Q: What does r2SCAN+rVV10 give for a Dy2O3(110) [Ia-3]/ZrO2(110) [Pca21] junction?
A: The work of separation is 3.25 J/m2, the closest atomic contact across the interface is 2.09 Å and the interfacial dipole is -1.10 eV.

Q: What does r2SCAN give for zinc-blende AsGa?
A: The specific heat c at T = 300 K is 0.322 J/g·K.

Task: estimate the r2SCAN and r2SCAN+rVV10 result for As2CaF12 (space group P-4m2, #115) (remark: has imaginary modes).
Answer: high-frequency relative permittivity 1.93, real part of the refractive index 1.39, birefringence 0.003, sub-gap reflectivity R 0.027, electronic contribution to the polarizability 11.8 Å³ per formula unit and ω_LO,max 793 1/cm

Q: What does r2SCAN with HSE06 band edges give for the Lu self-interstitial in Lu4O12Zr3 (space group P1, #1) (remark: further charges may be stable)?
A: The zero-phonon line energy E_ZPL for capture of a hole by the defect with charge +2 is 4.33 eV, the reorganisation energy λ for hole capture by a centre of charge +2 is 0.93 eV, the ⟨ħω⟩ (h⁺ capture, initial q = +2) is 63 meV, the lower bound on the HR factor for hole capture at charge +2 is 14.8, the crossing-point barrier for nonradiative multiphonon hole capture by the center in charge state +2 is 3.08 eV and the peak emission energy E_em for hole capture at charge +2 (if radiative) is 3.39 eV.

Task: estimate the r2SCAN result for NiAs-type MgSe (space group P63/mmc, #194) ((0001) biaxial strain, ε = +1%).
Answer: ΔE vs. the undeformed cell 1.954 meV per atom and average in-plane normal stress (+ tensile, − compressive) 1.538 GPa

Task: estimate the r2SCAN shifted to the HSE06 gap result for O2P2S6Sr3 (space group P-3m1, #164).
Answer: long-wavelength index of refraction 2.04, high-frequency relative permittivity 4.18, real refractive index (589 nm) 2.11, long-wavelength birefringence 0.117, optical birefringence at 589 nm 0.143 and Abbe number 24

Q: What does r2SCAN+U+rVV10 give for RbPuTiCl6 (space group C2/c)?
A: The b-axis hole effective mass is 18 m_0 and the hole mass along the a-axis is 28 m_0.

Task: estimate the HSE06 + SOC result for electrons in InSiTe (space group R-3m).
Answer: thermoelectric power (TEP) at 600 K with doping of 1e+19 per cubic centimetre -300 μV K⁻¹, thermoelectric power (TEP) at 600 K with doping of 1e+20 per cubic centimetre -168 μV K⁻¹ and thermoelectric power (TEP) at 600 K with doping of 1e+21 per cubic centimetre -65 μV K⁻¹

Q: What does r2SCAN+rVV10 give for C22H20Mn2N4O12P2 (space group P-1)?
A: The elastic constant C24 is -1.7 GPa, the elastic constant C25 is -2.5 GPa, the elastic constant C26 is 2.2 GPa, the elastic constant C34 is 3.8 GPa, the elastic constant C35 is -3.5 GPa and the elastic constant C36 is -3.4 GPa.

Q: What does r2SCAN+rVV10 give for Cl6KTl2Tm (space group R-3, #148)?
A: The mean atomic volume is 30.8 Å^3/atom.

Q: What does r2SCAN give for Na3Mg2P5O16 (space group P2/c)?
A: The energy separation ΔE to the next valence band is 0.00 eV.

Task: estimate the r2SCAN result for Hf3N2O3 (space group Cmc21, #36).
Answer: Fröhlich polaron coupling constant for holes 2.95, polaronic binding energy of a hole 250 meV, polaron mass for holes 5.8 m_0 and average LO phonon energy 81 meV

Q: What does r2SCAN with HSE06's shift give for amorphous Ge22Se55Te23 (remark: a learned potential made the glass; this method failed a lab check: Tauc gap, between like materials)?
A: The theoretical E_g (Tauc) is 1.24 eV.

Task: estimate the r2SCAN+rVV10 result for alpha-quartz-type AlO4P.
Answer: crystallographic density D_x 2.69 g/cc, ΔE vs. competing phases -66 meV per atom and atomisation energy per atom 6.00 eV atom⁻¹
Experiment gives it a density of 2.56 g/cm³ (berlinite).

Task: estimate the HSE06 result for F-43m SiGe(110) on Fd-3m Ge(110) (remark: not checked against measurements).
Answer: valence-band edge of SiGe above that of Ge -0.41 eV and conduction-band edge of SiGe above that of Ge -0.10 eV

Task: estimate the r2SCAN result for Al10Ba3O20Pt (space group C2/m, #12).
Answer: average Bader volume of Ba 23.7 Å^3, average Bader volume of Pt 12.3 Å^3, average Bader volume of Al 3.5 Å^3 and average Bader volume of O 15.3 Å^3

Q: What does PBEsol give for NiPd2Ta (space group P4/mmm, #123) ((001) biaxial strain, ε = -3.6%)?
A: The density of electronic states g(E) within roughly 0.2 eV on either side of the Fermi level is 1.695 states/eV per atom, the average Fermi velocity is 1.729 10⁵ m/s, the spin polarization P close to the Fermi level is 7.32 %, the largest atomic spin magnetic moment is 0.084 μ_B, the ΔE vs. the undeformed cell is 43.28 meV per atom and the average in-plane normal stress (+ tensile, − compressive) is -14.31 GPa.

Q: What does r2SCAN give for CuIrNi14 (space group Amm2, #38)?
A: The local magnetic moment on Ir is 0.59 μ_B and the local magnetic moment on Cu is 0.05 μ_B.

Q: What does r2SCAN give for B2 AlTi(310)?
A: The work function is 4.01 eV.

Task: estimate the r2SCAN+rVV10 with HSE06 band edges result for BaMg2P2(0001) [P-3m1] with a NiTiO3(0001) [R-3] overlayer.
Answer: valence-band edge of NiTiO3 above that of BaMg2P2 -2.39 eV and conduction-band edge of NiTiO3 above that of BaMg2P2 0.0193 eV

Q: What does r2SCAN give for a neutral Hf vacancy in HfMn2Pt9 (space group P4/mmm) (Hf-rich)?
A: The unrelaxed formation energy E_f is 5.38 eV and the change in net magnetic moment is -1.3 μ_B.

Task: estimate the HSE06 result for Cl6InPdRb (space group P312, #149).
Answer: theoretical E_gap 2.76 eV

Task: estimate the r2SCAN result for C3Mo2P3Zr4 (space group C2/c, #15).
Answer: ρ × λ (worst axis) 33.2 ×10⁻¹⁶ Ω m²

Q: What does r2SCAN+rVV10 with HSE06 band edges give for P6422 TaSi2(10-10) on I-43m Li3NbO4(110) (remark: this method failed a lab check: a barrier's change between two metals on one substrate)?
A: The electron Schottky barrier is 0.745 eV and the hole Schottky barrier is 4.74 eV.